Computed values

With HSE06, we obtain for delafossite ScAgO2 a calculated least direct gap of 4.15 eV.

With r2SCAN+rVV10, we obtain for TlK2GeBr5 [No. 36] a mean Bader charge (K) of 0.86 e, a mean Bader charge (Tl) of 0.66 e, a mean Bader charge (Ge) of 0.98 e and a mean Bader charge (Br) of -0.67 e.

Calculations on TiTe2/1L-ZrS3 with r2SCAN+rVV10 yield a unrelaxed work of separation of 0.272 J/m², a spacing of 3.538 Å, a work function of the contact of 4.909 eV and a change of vacuum level on adding the sheet of 0.010 eV.

With r2SCAN, we obtain for Pt2B [No. 58] (remark: metallic, and in good metals electrons carry most of the heat) an electronic thermal conductivity by Wiedemann Franz at 300 K (PBEsol) of 57 W/(m K), a bulk over shear modulus of 3.83, a longitudinal sound speed of 4.37 km/s, a transverse sound speed of 1.93 km/s, a mean sound speed of 2.17 km/s, a Debye temperature of 275 K and a minimum lattice thermal conductivity of 0.82 W/(m K).

With r2SCAN, we obtain for LaPdAuSn [P-3m1] a field gradient Vzz (La) of -1.95 ×10²¹ V/m², a field gradient's asymmetry (La) of 0.00, a quadrupole coupling size (La) of 9.70 MHz, a highest NQR line (La) of 2.08 MHz, a field gradient Vzz (Pd) of 5.16 ×10²¹ V/m² and a field gradient's asymmetry (Pd) of 0.00.

With r2SCAN, we obtain for BiHf2Sb [No. 99] a mean Bader charge (Hf) of 1.14 e, a mean Bader charge (Bi) of -1.03 e and a mean Bader charge (Sb) of -1.25 e.

With HSE12s, we obtain for In4GaAs5 [Imm2] (-3% uniaxial strain along [100]) a calculated band gap of 0.48 eV. When Ga0.2In0.8As (alloy, F-43m) is measured, the band gap is 0.51 eV (film, 300 K, direct, epitaxial single crystal on (100) GaAs, n = 1e17 to 1e18 cm-3, electroreflectance).

Calculations on the (100) face of CrNa2KO4 [No. 121] (film 14.4 angstroms in thickness) with PBEsol yield a density of states within about 0.2 eV of the Fermi level of 0.574 states/eV per atom, a spin polarisation near the Fermi level of 100 % and a largest spin moment on one atom of 0.865 μB.

With r2SCAN, we obtain for InAuRhMg [No. 99] an electrons per atom (filled shells, Rh 4d) of 8.7, a band centre from the Fermi level (filled shells, Rh 4d) of -2.27 eV, an electrons per atom (filled shells, Au 5d) of 9.7, a band centre from the Fermi level (filled shells, Au 5d) of -5.10 eV, an electrons per atom (filled shells, In 5s) of 1.1 and a band centre from the Fermi level (filled shells, In 5s) of -6.61 eV.

Calculations on Ge0.3333O0.6667 glass with r2SCAN+rVV10 (remark: a learned potential made the glass) yield a density of 3.62 g/cm³.

With Boltzmann equation in PET-MAD, on a structure that the potential relaxed and DFT didn't, we obtain for ZnYAsO [No. 166] (temperature: 300) a share of the lattice thermal conductivity that is tunnelling between modes at 300 K by the Boltzmann equation in a learned potential of 3.46 %, a share of the heat-carrying phonons' scattering that is by four-phonon collisions at 300 K by the Boltzmann equation in a learned potential of 8.5 %, a free path beyond which half of the heat is carried at 300 K by the Boltzmann equation in a learned potential of 46.0 nm, a lattice thermal conductivity along a at 300 K by the Boltzmann equation in a learned potential of 6.00 W/(m K), a lattice thermal conductivity along b at 300 K by the Boltzmann equation in a learned potential of 6.00 W/(m K) and a lattice thermal conductivity along c at 300 K by the Boltzmann equation in a learned potential of 4.01 W/(m K).

Calculations on PaCd2Na3S6 [No. 12] with r2SCAN shifted to the HSE06 gap yield an onset of direct absorption at 1 per μm of 3.17 eV, a calculated onset above band gap of 0.15 eV, an onset of direct absorption at 10 per μm of 3.39 eV, a direct absorption at 589 nm of 0.00 per μm and an efficiency of an ideal solar cell 0.5 μm thick by direct absorption of 2.8 %.

With r2SCAN+U, we obtain for Ca2TaVO6 [P-1] a hole mass (along c) of 1.1 m_e.

With r2SCAN, we obtain for ZnY3S2 [No. 71] a quadrupole coupling size (S) of 0.632 MHz and a highest NQR line (S) of 0.355 MHz.

Calculations on ZnAg2Sr [No. 63] with r2SCAN yield a field gradient Vzz (Sr) of -0.79 ×10²¹ V/m², a field gradient's asymmetry (Sr) of 0.05, a quadrupole coupling size (Sr) of 5.79 MHz, a highest NQR line (Sr) of 0.965 MHz, a field gradient Vzz (Zn) of -1.43 ×10²¹ V/m² and a field gradient's asymmetry (Zn) of 0.23.

With r2SCAN, we obtain for the (110) face of PtCeSi2 [No. 63] a work function of 3.02 eV.

Calculations on PaCeNa2S4 [No. 10] with HSE06 yield a calculated band gap of 0.00 eV.

Calculations on SnGaO2 [No. 166] with r2SCAN yield a shear modulus of 61 GPa and a Young's modulus of 161 GPa.

Calculations on Al2Au10Sr [No. 69] with r2SCAN yield an absorption of a small sphere in water (400 to 700 nm) of 22 μm²/μm³ and an absorption of a small sphere in water (700 to 1350 nm) of 3.2 μm²/μm³.

With r2SCAN, we obtain for Al6GaZn5 [No. 12] an interband ε2 (3 eV) of 9.8 and an interband ε2 (5 eV) of 1.5.

Calculations on Ir4FeY2B4 [No. 69] with r2SCAN yield a states at the Fermi level of 0.17 per eV per atom.

With r2SCAN, we obtain for Ag2F5 [No. 2] an energy above hull of 0.0 meV/atom, a cohesive energy of 2.70 eV/atom and a density of 5.29 g/cm³.

Calculations on Cu3MnSe4O12 [No. 2] with r2SCAN+U yield a Curie temperature of 28 K, a mean field temperature of 55 K, a Curie Weiss temperature of -25 K, a magnon bandwidth of 29 meV, a spin wave stiffness of 93 meV Å² and an exchange stiffness of 0.31 pJ/m.

Calculations on CB electrons in Ag2O3 [No. 43] with r2SCAN + SOC (remark: The undoped crystal's own electrons and holes change the coefficient by 10 μV/K or more up to 10¹⁸ per cm³ at 600 K and up to 10¹⁹ at 900 K, and the second set's often at heavier doping and lower temperature too. Those values hang on the gap, and on giving electrons and holes the same relaxation time. r2SCAN usually makes a gap too narrow. HSE06 gives these bands a gap of 1.71 eV) yield a Seebeck coefficient at 600 K (doping 1e+18 per cm³) of -581 μV/K, a Seebeck coefficient at 600 K (doping 1e+19 per cm³) of -479 μV/K, a Seebeck coefficient at 600 K (doping 1e+20 per cm³) of -286 μV/K and a Seebeck coefficient at 600 K (doping 1e+21 per cm³) of -110 μV/K.

Calculations on the (30-1) surface of NiCu4Al5 [C2/m] (no spin) with r2SCAN yield a surface energy of 1.72 J/m2.

With HSE06, we obtain for Ga2PbO5 [No. 63] a calculated least direct gap of 2.44 eV, a calculated band gap with spin-orbit coupling of 2.20 eV and a calculated least direct gap with spin-orbit coupling of 2.45 eV.

With r2SCAN+U, we obtain for V3O4F2 [P-1] a nearest neighbours (V–O) of 1.73 Å and a nearest neighbours (V–F) of 2.04 Å.

Calculations on CaTi4As6O24 [No. 148] with r2SCAN + SOC yield a valence spin splitting of 0.00 meV, a valence spin splitting coefficient α of 0.00 eV Å, a conduction spin splitting of 0.00 meV and a conduction spin splitting coefficient α of 0.00 eV Å.

Calculations on La3RbF10 [No. 225] with HSE06 yield a calculated least direct gap of 8.75 eV and a calculated band gap with spin-orbit coupling of 8.71 eV.

With r2SCAN + SOC, we obtain for free holes in HfSc2MgO6 [No. 146] (remark: The holes are so heavy that they may hop rather than move in bands, which the calculation assumes) a Seebeck coefficient at 600 K (doping 1e+18 per cm³) of 885 μV/K, a Seebeck coefficient at 600 K (doping 1e+19 per cm³) of 687 μV/K, a Seebeck coefficient at 600 K (doping 1e+20 per cm³) of 488 μV/K and a Seebeck coefficient at 600 K (doping 1e+21 per cm³) of 290 μV/K.

Calculations on Ga2VTi8 [No. 71] with r2SCAN yield a mean Bader charge (Ti) of 0.60 e, a mean Bader charge (V) of -1.27 e and a mean Bader charge (Ga) of -1.79 e.

Calculations on Al2MnGe [No. 194] with r2SCAN yield a volume of 14.3 Å³/atom.